When BaTe2O6 (Cmcm, No. 63) is calculated with r2SCAN, the formation energy is -1.7 eV/atom.